Computed values

Within r2SCAN, from the Fermi surface, Cu<sub>3</sub>Ga<sub>3</sub>Al [P-3m1] is found to have an average plasma frequency of 6.74 eV.
Within r2SCAN, a (110) slab of L12 Pd<sub>3</sub>Sn (top layer PdSn, then 2 Pd) is found to have a workfunction of 4.48 eV.
Ga<sub>6</sub>N<sub>2</sub>P<sub>3</sub>As [P3m1] (+3% biaxial strain in the (0001) plane) was studied in HSE06, where its N(E) within ~0.4 eV of E<sub>F</sub> equals 0.032 states/eV per atom, its energy relative to the unstrained structure equals 19.66 meV atom⁻¹ and its mean in-plane stress σ<sub>∥</sub> (positive = tensile) equals 5.690 GPa.
Within r2SCAN, ScMn4P2 [P42/mnm] is found to have an unscreened intraband plasma energy of 2.02 eV, a minimum unscreened plasma energy over polarizations of 1.84 eV, a lowest bulk plasmon energy of 19.51 eV, a solar absorptance of an opaque sample of 47 %, a light transmittance τ<sub>v</sub> of a 10 nm layer of 23 % and a bandwidth of hyperbolic dispersion of 0.00 eV.
Within Boltzmann equation in r2SCAN, with S's mass set to 79, Ga<sub>2</sub>SiS [I-42d] (temperature: 300, grain: 20, mass of: S, mass: 79.0) is found to have a relative coherence contribution to the lattice thermal conductivity at 300 K (BTE, r2SCAN, one element's mass changed) of 1.57 %, a Γ<sub>4ph</sub>/Γ<sub>total</sub> of heat-carrying phonons at 300 K (r2SCAN, BTE, mass of one element changed) of 8.1 %, a phonon mean free path at 50% cumulative lattice thermal conductivity at 300 K (BTE, r2SCAN, one element's mass changed) of 97.3 nm, a lattice thermal conductivity along the a axis at 300 K from the Boltzmann transport equation in r2SCAN with the atomic mass of one element changed of 10.85 W/(m·K), a b-direction κ<sub>ph</sub> at 300 K from the Peierls–Boltzmann equation at the r²SCAN level, with one element assigned a different atomic mass of 10.85 W/(m·K) and a c-axis lattice thermal conductivity at 300 K from the Boltzmann transport equation in r2SCAN with the atomic mass of one element altered of 10.48 W/(m·K).
NbPdP<sub>2</sub> [Pnma] was studied in r2SCAN, where its heat of formation equals -0.78 eV atom⁻¹.
beta-Mg<sub>3</sub>As<sub>2</sub> [P-3m1] was studied in r2SCAN, where its heat of formation equals -0.76 eV atom⁻¹. Experimentally, Mg3As2 (cubic, Ia-3) has a formation enthalpy of -421 kJ/mol, or -0.873 eV/atom.
ordered Ge<sub>0.4375</sub>Si<sub>0.5625</sub> [Cm] was studied in vdW-DF2, where its calculated largest spacing between adjacent energy levels near the Fermi level equals 0.664 eV and its calculated occupied-unoccupied gap equals 0.664 eV.
ZrNbV<sub>2</sub>N<sub>4</sub> [P4/mmm] was studied in SCAN, where its N(E) within ~0.2 eV of E<sub>F</sub> equals 0.501 states/eV per atom, its DOS spin polarization near E<sub>F</sub> equals 44.43 % and its highest spin moment of any atom equals 1.932 Bohr magnetons.
P incorporated on the S sublattice in YCuS<sub>2</sub> [Pnma] (site 4c at 0.46 0.25 0.75, in the growth that favours it most) was studied in r2SCAN with HSE06 band edges, where its defect formation energy ΔH<sub>D</sub>,q (q = -1, E<sub>F</sub> = E<sub>V</sub>) equals 2.38 eV.
Within r2SCAN, NbAs [P4/nmm] is found to have a lowest optical phonon frequency at Γ (imaginary shown as negative) of 103.8 1/cm.
The neutral Sc vacancy in Sc<sub>7</sub>Pd<sub>2</sub>Te<sub>2</sub> [Imm2] (Sc-rich) was studied in r2SCAN, where its formation energy E<sub>f</sub> equals 1.67 eV.
Within r2SCAN+rVV10, Tl<sub>3</sub>CeAc<sub>2</sub>Te<sub>6</sub> [C2/m] is found to have a magnitude of the Ce spin magnetic moment with spin-orbit coupling of 1.04 Bohr magnetons and a total spin moment M<sub>spin</sub> with spin–orbit coupling (SOC) of 0.99 μB per formula unit.
Within r2SCAN, a neutral interstitial H atom in CsAgC<sub>2</sub> [P4<sub>2</sub>/mmc] (32-atom cell) is found to have a calculated largest spacing between adjacent energy levels near the Fermi level of 2.026 eV and a calculated occupied-unoccupied gap of 0.597 eV.
Ca2TaNbO7 [Cm] was studied in PBEsol, where its directionally averaged hole effective mass (harmonic mean) equals 1.723 m_e, its VRH shear modulus G equals 30.55 GPa, its polycrystalline Young's modulus (Hill) equals 82.63 GPa, its highest Γ-point phonon frequency of the simulation cell equals 878.9 1/cm, its ΔH<sub>mix</sub> relative to Ca<sub>2</sub>Nb<sub>2</sub>O<sub>7</sub> (C2/m) and Ca<sub>2</sub>Ta<sub>2</sub>O<sub>7</sub> (C2/m) equals -0.023 meV atom⁻¹ and its Poisson's ratio from the Hill-averaged bulk and shear moduli equals 0.352.
Within r2SCAN, RbAuC<sub>2</sub> [P4/mmm] is found to have an E<sub>hull</sub> of 309 meV atom⁻¹, an energy of cohesion of 4.72 eV atom⁻¹, a ρ of 4.86 g/cc and an energy of formation including the spin-orbit interaction of 0.127 eV atom⁻¹.